DFT results

Within OFR2, CdSnAsSb (space group R3m) is found to have a computed band gap E$_{g}$ of 0.0 eV.
Within HSE06, InTi$_{2}$I$_{6}$ (space group C2) is found to have a computed band gap E$_{g}$ of 0.9 eV.
Ba$_{2}$PtZrO$_{6}$ (space group Fm$\bar{3}$m) was studied in r2SCAN, where its computed band gap E$_{g}$ equals 2.0 eV.
Within r2SCAN, Cs$_{2}$NaOsO$_{6}$ (space group Fmm2) is found to have a computed band gap E$_{g}$ of 1.1 eV.
ScWAs$_{3}$ (space group P$\bar{1}$) was studied in r²SCAN+rVV10, where its computed band gap E$_{g}$ equals 0.0 eV.
Ni$_{3}$GeSe$_{4}$ (space group Amm2) was studied in LDA, where its computed band gap E$_{g}$ equals 0.0 eV.
Within HSE06, C5H9NO (space group P21/c) is found to have a computed band gap E$_{g}$ of 6.0 eV.
Sr$_{3}$Pd$_{3}$Ag (space group Cmcm) was studied in r2SCAN, where its computed band gap E$_{g}$ equals 0.0 eV.
Within r²SCAN+D3(BJ), dicalcium stannate (space group Pbam) is found to have a computed band gap E$_{g}$ of 3.5 eV. Experimentally, it has a band gap of 5.05 eV.
NaRh(SO4)2 (space group C2/m) was studied in HSE06, where its computed band gap E$_{g}$ equals 3.5 eV.
Within WC, AuCoS$_{2}$ (space group P6$_{3}$/mmc) is found to have a computed band gap E$_{g}$ of 0.2 eV.
Within HSE06, KNa$_{4}$Ag$_{3}$F$_{12}$ (space group Im$\bar{3}$) is found to have a computed band gap E$_{g}$ of 0.0 eV.
Within PBEsol+SOC, Sc$_{2}$Ir$_{3}$Sn$_{2}$ (space group R3m) is found to have a computed band gap E$_{g}$ of 0.0 eV.
KHg2GaTe4 (space group I-42m) was studied in HLE17, where its computed band gap E$_{g}$ equals 0.0 eV.
Within r²SCAN+U, manganese(II) tantalate (space group P2/c) is found to have a computed band gap E$_{g}$ of 2.3 eV.
Within HSE06, TlGeSbI6 (space group P312) is found to have a computed band gap E$_{g}$ of 2.1 eV.